Calculated properties

| formula | symmetry | theory | quasiparticle weight at valence top | quasiparticle weight at conduction bottom |
|---|---|---|---|---|
| Cu2As2O7 | C2/m | GW (G0W0@r2SCAN) | 0.66 | 0.65 |
| Cu₂InBSe₄ | I4̄ | GW (G0W0@r2SCAN) | 0.71 | 0.78 |